First-principles data

According to PBEsol, cubic YAgSn (F-43m) (remark: doubtful) has a λ of 0.082 and an electronic MFP λ_e (T = 300 K) of 20.42 nm. According to r2SCAN, orthorhombic PdAuCuIn (Pmmm) has a λ of 0.391 and an electronic MFP λ_e (T = 300 K) of 12.25 nm.